DFT results

| compound | symmetry | functional | result |
|---|---|---|---|
| scandium tungsten technetium oxide (Sc7W12TcO48) | P1 | r²SCAN | cell volume (Z = 1) 1241 Å³; volume per atom 18.25 Å³ |
| Mg2Cd2Te3Se | C2 | GGA-PBEsol | unit cell volume 512.0 Å³; number of formula units Z 2; volume per atom 32.00 Å³ |